First-principles data

LaY (space group P4/mmm, #123)
functional: DFT (r2SCAN)
enthalpy of formation: 0.05 eV/atom

Bi₂CuO₄Br (space group C2/m, #12), without spin polarization
functional: r²SCAN+rVV10
enthalpy of formation: -1.08 eV/atom

Li₇NdC₂ (space group P4/mmm, #123)
functional: optB88-vdW
enthalpy of formation: -0.02 eV/atom

monoclinic double perovskite strontium cobalt tungstate
functional: r²SCAN+U
enthalpy of formation: -2.63 eV/atom